DFT results

Zr6MoPd in I4/mmm was studied in r2SCAN, where its Zr 4d electron count per atom (filled states) equals 3.1, its occupied Zr 4d band center relative to the Fermi level equals -1.44 eV, its Mo 4d electron count per atom (filled states) equals 5.5, its occupied Mo 4d band center relative to the Fermi level equals -1.44 eV, its Pd 4d electron count per atom (filled states) equals 9.1 and its occupied Pd 4d band center relative to the Fermi level equals -3.90 eV.

Within r2SCAN, the magnesium platinum boride Mg2Pt6B in P4/mmm, no. 123 is found to have an interband contribution to ε2 at 0.5 eV of 53, an interband contribution to ε2 at 0.75 eV of 21, an interband contribution to ε2 at 1 eV of 22, an interband contribution to ε2 at 1.25 eV of 39, an interband contribution to ε2 at 1.5 eV of 53 and an interband contribution to ε2 at 2 eV of 34.

Within r2SCAN, the (11-20) surface of Sc2In in P63/mmc (ending in Sc2In over Sc2In) is found to have a specific surface energy of 1.15 J/m².

Within r2SCAN, ScPd2Zn2 intermetallic in C2/m, no. 12 (remark: elastically unstable) is found to have a 46 component of the elastic stiffness tensor in Voigt notation of -29.5 GPa.

A (0001) slab of strontium bismuth selenide Sr2Bi2Se5 in P-3m1, no. 164 was studied in r2SCAN (remark: on (0001), next to Bi and Se), where its energy barrier for dissociating gaseous H2 on the surface (r²SCAN) equals 1.486 eV, its r2SCAN dissociative adsorption energy of H2 (adjacent fragments) equals 1.49 eV and its r²SCAN transition state energy for dissociative chemisorption of H2 equals 1.49 eV.

the rubidium thallium neptunium bromide Rb2TlNpBr6 in P21/c, no. 14 was studied in r²SCAN+rVV10, where its magnitude of the spin contribution to the neptunium magnetic moment in the presence of SOC equals 3.62 μB and its net spin magnetisation including spin-orbit coupling equals 3.88 μB per formula unit.

Pb3Mg3S2Se4 in Cm, no. 8 was studied in HSE06, where its calculated band-gap energy equals 1.82 eV.

the indium hafnium tantalum oxide InHfTaO6 in P-31c, no. 163 was studied in r2SCAN, where its B/G equals 2.13, its P-wave velocity VP equals 5.83 km/s, its transverse wave speed cT equals 3.13 km/s, its mean sound velocity vm equals 3.50 km/s, its Debye temperature equals 451 K and its minimum lattice thermal conductivity κ_min equals 1.3 W/(m·K).

Ca2CdAs2 in Cmc21 was studied in SevenNet-0 (machine-learned potential), where its formation energy per atom equals -0.95 eV/atom.

Within r²SCAN+U, the barium chromium plutonium oxide Ba2CrPuO6 in Fm-3m, no. 225 is found to have a NV (300 K) of 4.9e+20 per cm³, a splitting between the top valence band and the next same-spin band of 0.00 eV and an energy distance to the opposite-spin VBM of 0.04 eV.

Ti2FeIr2AuAl2 in P-4m2, no. 115 was studied in r2SCAN, where its shear modulus equals 62.0 GPa, its tensile modulus equals 168 GPa, its Poisson's coefficient ν equals 0.36, its volumetric mass density equals 11.3 g/cc, its bulk modulus (K) equals 195 GPa and its Ranganathan–Ostoja-Starzewski anisotropy index equals 2.6.

Within r²SCAN+SOC, holes in the valence band of CZTSe in I-42m, no. 121 (remark: The undoped crystal's own electrons and holes change the coefficient by 10 μV/K or more up to 10¹⁹ per cm³ at 300 K, up to 10²⁰ at 600 K and up to 10²⁰ at 900 K, and the second set's often at heavier doping and lower temperature too. Those values, of which some even have their sign reversed, hang on the gap, and on giving electrons and holes the same relaxation time. r2SCAN usually makes a gap too narrow. HSE06 gives these bands a gap of 0.57 eV) is found to have a peak τ-scaled power factor σS²/τ at 300 K of 13 ×10¹⁰ W/(m K² s), a peak τ-scaled power factor σS²/τ at 600 K of 41 ×10¹⁰ W/(m K² s) and a peak τ-scaled power factor σS²/τ at 900 K of 69 ×10¹⁰ W/(m K² s).

Within r2SCAN, Ag4Zn8In intermetallic in Pmm2, no. 25 is found to have a plasma frequency ωp of 6.69 eV, an RMS Fermi velocity of 10.8 ×10⁵ m/s, a bulk resistivity × electron mean free path of 12.5 ×10⁻¹⁶ Ω m², a smallest intraband plasma frequency of 5.52 eV, a maximum plasma frequency of 7.44 eV and a resistivity–mean free path product along the best axis of 10.4 ×10⁻¹⁶ Ω m².

Within r2SCAN, La6Co2Ru intermetallic in C2/m, no. 12 is found to have a La 5d electron count per atom (filled states) of 2.3, an occupied La 5d band center relative to the Fermi level of -1.60 eV, a La 4f electron count per atom (filled states) of 0.2, an occupied La 4f band center relative to the Fermi level of -1.45 eV, a Co 3d electron count per atom (filled states) of 8.0 and an occupied Co 3d band center relative to the Fermi level of -1.48 eV.

Within r2SCAN, Ti2Co3Pt3 in Pmmm is found to have a R at λ = 450 nm of 65 %, a R at λ = 550 nm of 66 %, a R at λ = 633 nm of 66 % and a R at λ = 650 nm of 66 %.

plutonium trichloride in P63/m, no. 176 was studied in r²SCAN+U, where its average Pu Bader charge equals 2.10 e and its average Cl Bader charge equals -0.70 e.